Cu4RuNb [F-43m] was studied in HSE06 hybrid DFT, where its volume of the unit cell (24 atoms) equals 305.3 Å³ and its volume per atom equals 12.72 Å³.
wurtzite magnesium oxide [P63mc] was studied in r2SCAN meta-GGA, where its unit cell volume equals 47.16 Å³ and its number of atoms in the cell equals 4.
Within PET-OMat-S (machine-learned potential), CuMg6Sb [Amm2] is found to have a unit cell volume (16 atoms) of 345.1 Å³ and a volume per atom of 21.57 Å³.
Within OFR2, HgSnPb3S5 [R3m] is found to have a volume of the conventional unit cell (hexagonal axes) of 730.0 Å³ and a number of atoms in the cell of 30.
Ga2In2Cd4SrBa [Amm2] was studied in MS-B86bl, where its unit cell volume equals 529.7 Å³, its number of atoms in the cell equals 20 and its volume per atom equals 26.48 Å³.
Within r2SCAN meta-GGA, Cu6ScO8I [Fm-3m] is found to have a unit-cell volume of 757.8 Å³ and a number of atoms in the cell of 64.
L12-ordered CoNi3 was studied in DFT (PBEsol), where its cell volume (Z = 1) equals 41.59 Å³.
Within r2SCAN meta-GGA, Hf3La2O9 [Pmc21] is found to have a unit cell volume (56 atoms) of 801.9 Å³ and a volume per atom of 14.32 Å³.